Simulation summary

Formula; Symmetry; Method; Result
LiAgCS3; Cc; revPBE; unit cell volume (Z = 4) 493.7 Å³
Mo4IrPt2Ni; Amm2; r²SCAN; "unit cell volume 234.7 Å³; number of formula units Z 2; volume per atom 14.67 Å³"
Co2As; I4/mmm; GGA-PBEsol; unit cell volume (Z = 2) 74.87 Å³
Ni3PdCd2Ga2; P4/mmm; GGA-PBEsol; "unit cell volume 109.4 Å³; number of formula units Z 1; volume per atom 13.67 Å³"
Sn4O7(NO3)2; P21; rev-vdW-DF2; unit cell volume (Z = 2) 492.5 Å³
In3Al2N5; Cmc21; r²SCAN; "unit cell volume 530.0 Å³; number of atoms in the cell 40"
Au4Cd9; I4/mmm; r²SCAN; unit cell volume (26 atoms) 566.0 Å³
NdRu2Ge2; I4/mmm; r²SCAN; unit cell volume (Z = 2) 182.8 Å³
C16 Zr2Ni; I4/mcm; r2SCAN-L; "unit cell volume 221.6 Å³; number of atoms in the cell 12"
HfSnGe2O8; Cmmm; GGA-PBE; unit cell volume (24 atoms) 272.0 Å³
TiO2-II; Pbcn; optB88-vdW; "unit cell volume 125.1 Å³; number of formula units Z 4"
CsAs2Se3; Pnma; r2SCAN+rVV10; "unit cell volume 1471 Å³; number of formula units Z 8; volume per atom 30.64 Å³"
NbO; Pm-3m; r²SCAN; unit cell volume (Z = 3) 75.01 Å³
YScO2; R-3m; r²SCAN; "unit cell volume (hexagonal axes) 200.4 Å³; number of atoms in the cell 12"
Ti3N2O3; Cmc21; MACE-MPA-0 (machine-learned potential); "unit cell volume 379.5 Å³; number of atoms in the cell 32"
ZrNbMo2; P4/mmm; r²SCAN; "unit cell volume (4 atoms) 70.36 Å³; volume per atom 17.59 Å³"
NiCu2; Fm-3m; AM05; unit cell volume (Z = 4) 156.1 Å³
ThU2O6; Immm; r²SCAN; unit cell volume (Z = 2) 251.6 Å³
Cu2Se; Pn-3m; vdW-DF3-opt1; unit cell volume (6 atoms) 136.5 Å³
Pb6SiO8; F-43m; HSE; "unit cell volume 1218 Å³; number of atoms in the cell 60; volume per atom 20.30 Å³"
Ca2RuH6; Fm-3m; r²SCAN; "unit cell volume 370.8 Å³; number of formula units Z 4; volume per atom 10.30 Å³"
Pd3B2; R-3c; MS-B86bl; "unit cell volume (hexagonal axes) 356.2 Å³; number of atoms in the cell 30"
MgZnO2; Cm; SevenNet-l3i5 (machine-learned potential); "unit cell volume 197.2 Å³; number of formula units Z 4"
AgAu6In; Amm2; r²SCAN; "unit cell volume 286.7 Å³; number of formula units Z 2"
Te2Se; R3m; r2SCAN+D3(BJ); unit cell volume (hexagonal axes, 9 atoms) 277.4 Å³
GaAlTe4; Cm; HSE06+D3; "unit cell volume (12 atoms) 354.4 Å³; volume per atom 29.53 Å³"
VNi; P4/nmm; r2SCAN-L; unit cell volume (Z = 2) 47.85 Å³
V6Mo2Mn; C2/m; r²SCAN; "unit cell volume 243.2 Å³; number of formula units Z 2"
MnGeOTe; P21/m; r²SCAN; "unit cell volume 153.2 Å³; number of formula units Z 2"
Sn3GeHfSiN8; Pm; GGA-PBE; "unit cell volume 212.3 Å³; number of atoms in the cell 14"
LaAuAs; P63/mmc; GGA-PBEsol; "unit cell volume 138.5 Å³; number of atoms in the cell 6"
Ti2CuAl9; P-3m1; HSE12s; unit cell volume (Z = 1) 185.6 Å³